## ZnGeF4 (space group P-1)
r2SCAN+rVV10 results
lattice vibrational free energy at 50 K: 45 meV/atom
lattice vibrational free energy at 100 K: 42 meV/atom
lattice vibrational free energy at 200 K: 27 meV/atom
lattice vibrational free energy at 298 K: 3 meV/atom
lattice vibrational free energy at 600 K: -112 meV/atom
lattice vibrational free energy at 1000 K: -322 meV/atom

## F₂Mg₃O₄Si (space group Pnma, orthorhombic)
r²SCAN results
lattice vibrational free energy at 50 K: 79 meV/atom
lattice vibrational free energy at 100 K: 79 meV/atom
lattice vibrational free energy at 200 K: 73 meV/atom
lattice vibrational free energy at 298 K: 61 meV/atom
lattice vibrational free energy at 600 K: -10 meV/atom
lattice vibrational free energy at 1000 K: -158 meV/atom

## CaBe2N2 (space group I4/mcm)
r²SCAN results
lattice vibrational free energy at 50 K: 99 meV/atom
lattice vibrational free energy at 100 K: 98 meV/atom
lattice vibrational free energy at 200 K: 93 meV/atom
lattice vibrational free energy at 298 K: 82 meV/atom
lattice vibrational free energy at 600 K: 19 meV/atom
lattice vibrational free energy at 1000 K: -115 meV/atom

## LaCoN3 (space group P-1)
r²SCAN results
lattice vibrational free energy at 50 K: 75 meV/atom
lattice vibrational free energy at 100 K: 72 meV/atom
lattice vibrational free energy at 200 K: 59 meV/atom
lattice vibrational free energy at 298 K: 39 meV/atom
lattice vibrational free energy at 600 K: -59 meV/atom
lattice vibrational free energy at 1000 K: -242 meV/atom

## Ca₅In₂Sb₆ (space group Pbam, orthorhombic)
r2SCAN+rVV10 results
lattice vibrational free energy at 50 K: 22 meV/atom
lattice vibrational free energy at 100 K: 16 meV/atom
lattice vibrational free energy at 200 K: -10 meV/atom
lattice vibrational free energy at 298 K: -47 meV/atom
lattice vibrational free energy at 600 K: -206 meV/atom
lattice vibrational free energy at 1000 K: -476 meV/atom

## P₂Se₆Sn (space group R3, rhombohedral)
r2SCAN+rVV10 results
lattice vibrational free energy at 50 K: 34 meV/atom
lattice vibrational free energy at 100 K: 28 meV/atom
lattice vibrational free energy at 298 K: -26 meV/atom
lattice vibrational free energy at 600 K: -166 meV/atom
lattice vibrational free energy at 1000 K: -411 meV/atom

## Al₂Mg₂S₃Te₂ (space group P3̄m1, trigonal)
r2SCAN+rVV10 results
lattice vibrational free energy at 50 K: 39 meV/atom
lattice vibrational free energy at 100 K: 36 meV/atom
lattice vibrational free energy at 200 K: 19 meV/atom
lattice vibrational free energy at 298 K: -7 meV/atom
lattice vibrational free energy at 600 K: -129 meV/atom
lattice vibrational free energy at 1000 K: -350 meV/atom

## Na5MnO4 (space group Pmn21)
r2SCAN+U results
lattice vibrational free energy at 50 K: 51 meV/atom
lattice vibrational free energy at 100 K: 49 meV/atom
lattice vibrational free energy at 200 K: 38 meV/atom
lattice vibrational free energy at 298 K: 17 meV/atom
lattice vibrational free energy at 600 K: -84 meV/atom
lattice vibrational free energy at 1000 K: -275 meV/atom